| Crystal | Symmetry | Method | Remark | Energy of mixing from Mn and Fe in the Pm-3n structure [meV/atom] |
|---|---|---|---|---|
| Mn3Fe5 | R32 | LAK | doubtful: it includes the strain energy of another functional's geometry | -244.9 |